Calculated properties

At the DFT-PBEsol level, Cu2ZrS3 (space group C2/m) shows a unit-cell volume (Z = 4) of 433.2 Å³.
According to PET-MAD-S 1.6+D3(BJ) (machine-learned potential), ScBiSb₂S₆ (space group Cm) has a unit-cell volume of 465.7 Å³ and a number of formula units Z of 2.